SrCu$_{2}$(BO$_{3}$)$_{2}$ (I-42m); r²SCAN; spacing between the uppermost valence band and the next one of like spin: 0.00 eV
Ni$_{2}$Se$_{3}$O$_{8}$ (C2/c); r2SCAN+U; spacing between the uppermost valence band and the next one of like spin: 0.00 eV
C12H12CoN8 (P21/c); r2SCAN+rVV10; spacing between the uppermost valence band and the next one of like spin: 0.00 eV
K2MnRh2S6 (C2/m); r²SCAN; spacing between the uppermost valence band and the next one of like spin: 0.00 eV
Fr2RbMnO4 (Imm2); r2SCAN+U; spacing between the uppermost valence band and the next one of like spin: 0.01 eV
melilite-type Ba$_{2}$CuGe$_{2}$O$_{7}$; r²SCAN; spacing between the uppermost valence band and the next one of like spin: 0.00 eV
Rb$_{2}$CrMoN$_{4}$ (R3); r²SCAN; spacing between the uppermost valence band and the next one of like spin: 0.25 eV
Pb5MnSb2O11 (Cmcm); r2SCAN+U; spacing between the uppermost valence band and the next one of like spin: 0.33 eV
PbCdNiF$_{6}$ (P-31c); r2SCAN+U; spacing between the uppermost valence band and the next one of like spin: 0.04 eV
Cu(IO$_{3}$)$_{2}$·2H$_{2}$O (P2$_{1}$/c); r2SCAN+rVV10; spacing between the uppermost valence band and the next one of like spin: 0.32 eV
K$_{3}$AgMn$_{2}$Br$_{8}$ (P-3m1); r2SCAN+U+rVV10; spacing between the uppermost valence band and the next one of like spin: 0.19 eV
Ag2ZrF8 (P-3m1); r²SCAN; spacing between the uppermost valence band and the next one of like spin: 0.00 eV
MgMn$_{3}$CrO$_{8}$ (Cm); r2SCAN+U; spacing between the uppermost valence band and the next one of like spin: 0.96 eV
Cu$_{3}$VO$_{6}$ (Cmc2$_{1}$); r²SCAN; spacing between the uppermost valence band and the next one of like spin: 0.16 eV
NiAlW$_{2}$O$_{8}$ (P1); r2SCAN+U; spacing between the uppermost valence band and the next one of like spin: 0.03 eV